Within r²SCAN+rVV10, Ta2Te (No. 129) is found to have a DOS at E_F with SOC of 0.76 per eV per atom.
Cu3RhBa2Sb4 (No. 115) was studied in r²SCAN, where its DOS at E_F with SOC equals 0.36 per eV per atom.
Within r²SCAN, In3Pt2Y (No. 191) is found to have a DOS at E_F with SOC of 0.37 per eV per atom.
Within r²SCAN, Ga3CuPt4Ca2 (No. 115) is found to have a DOS at E_F with SOC of 0.38 per eV per atom.
Ba2Mg3Au2 (C2/m) was studied in r²SCAN, where its DOS at E_F with SOC equals 0.63 per eV per atom.
Ag7Sr3Sb4 (No. 12) was studied in r²SCAN, where its DOS at E_F with SOC equals 0.13 per eV per atom.
Al4PtFe3 (No. 123) was studied in r²SCAN, where its DOS at E_F with SOC equals 0.42 per eV per atom and its cohesive energy with SOC equals 4.59 eV per atom.
Within r²SCAN, Ta4CrRu3 (P4/mmm) is found to have a DOS at E_F with SOC of 0.73 per eV per atom and a cohesive energy with SOC of 6.80 eV per atom.
Within r²SCAN, Sn2CoTa6 (No. 189) is found to have a DOS at E_F with SOC of 0.46 per eV per atom.
Cr3W3B4 (No. 38) was studied in r²SCAN, where its DOS at E_F with SOC equals 0.43 per eV per atom and its cohesive energy with SOC equals 6.14 eV per atom.
Within r²SCAN, Au4Mg2Ca3 (No. 12) is found to have a DOS at E_F with SOC of 0.45 per eV per atom.
BiSn3Rh4Ba2 (No. 115) was studied in r²SCAN, where its DOS at E_F with SOC equals 0.58 per eV per atom.
Within r²SCAN, UFe2Tl2Se4 (No. 12) is found to have a DOS at E_F with SOC of 0.25 per eV per atom.
AgAu15In4 (P4/mmm) was studied in r²SCAN, where its DOS at E_F with SOC equals 0.34 per eV per atom.
Within r²SCAN, La6SnBi (P4/mmm) is found to have a DOS at E_F with SOC of 1.30 per eV per atom.
Within r²SCAN, IrNiCrMo (No. 47) is found to have a DOS at E_F with SOC of 0.51 per eV per atom.